Computed values

## Hf4NbC4 (space group I4/m)
r2SCAN results
bulk modulus K: 213 GPa

## Ti4Sn2N (space group I4/mmm, No. 139)
r2SCAN results
calculated Eg^SOC: 0.00 eV

## OsGa3(001) (space group P42/mnm, No. 136)
r2SCAN results
remark: may be polar
surface energy per unit area: 1.8 J m-2

## potassium lead chloride (space group P21/c, No. 14)
vdW-DF3-opt2 results
remark: it relaxed far from the starting structure; without LO-TO splitting
highest optical phonon frequency at Γ: 214 1/cm

## CaYP7O20 (space group C2/c, No. 15)
r2SCAN results
energy above the hull (EAH): 3 meV per atom
cohesive energy of the solid: 5.58 eV per atom
volumetric mass density: 2.52 g/cm³

## LuCoGe3 (space group I4mm, No. 107)
PBEsol results
formation enthalpy: -0.5 eV per atom

## Ba3NF3 (space group Pm-3m, No. 221)
r2SCAN results
remark: doubtful: two programs disagree under PBEsol
lowest Γ-point phonon frequency excluding acoustic modes (imaginary reported as negative): -158.4 1/cm

## Ba2AgSb (space group R3m, No. 160)
r2SCAN results
lowest Γ-point phonon frequency excluding acoustic modes (imaginary reported as negative): 48.45 1/cm
directionally averaged lattice thermal conductivity κL at 300 K: 0.498 W/m·K
lattice thermal conductivity perpendicular to the c axis at 300 K: 0.564 W/m·K
c-axis phonon thermal conductivity κph at T = 300 K: 0.367 W/m·K
lattice thermal conductivity (κxx + κyy + κzz)/3 at 300 K with one isotope per element: 0.499 W/m·K

## Ba8AuZn2 (space group C2/m, No. 12)
r2SCAN results
DOS(EF): 0.84 per eV per atom

## BaNiO2 (space group Cmcm, No. 63)
r2SCAN+U results
square root of the per-axis mean-square displacement (MSD) of Ba at 298 K: 0.104 Å
square root of the per-axis mean-square displacement (MSD) of Ni at 298 K: 0.082 Å
square root of the per-axis mean-square displacement (MSD) of O at 298 K: 0.095 Å

## potassium ethanedioate (space group Pbam, No. 55)
r2SCAN results
static relative permittivity: 6

## Zr4AlSi (space group I422, No. 97)
r2SCAN results
Al NQCC (absolute value): 10.0 MHz
highest-frequency Al NQR line: 3.00 MHz
principal EFG component Vzz at the Si site: 2.45 ×10²¹ V/m²
electric field gradient asymmetry η at the silicon nucleus: 0.00

## CuAsO4 (space group C2/m, No. 12)
r2SCAN+D4 results
hole effective mass (harmonic mean over directions): 3.860 m0

## Nb3Sb2Te5 (space group I-43m, No. 217)
r2SCAN+D4 results
magnetization M: 0.0 μ_B/atom

## BaCu4SbAs2 (space group P4/mmm, No. 123)
r2SCAN results
plasma energy ħω_p: 4.14 eV
rms Fermi velocity ⟨v_F²⟩^(1/2): 6.25 ×10⁵ m/s
figure of merit ρ0λ: 18.6 ×10⁻¹⁶ Ω m²
lowest free-carrier plasma energy: 2.76 eV
largest principal plasma frequency: 4.68 eV
ρ0λ along the best axis: 14.7 ×10⁻¹⁶ Ω m²

## β-Ga2O3 (space group C2/m), Cl on O's site next to Cl on O's site
PBE0 results
binding energy (positive = bound) for Cl_O• + Cl_O• → (Cl_O–Cl_O)••: -0.33 eV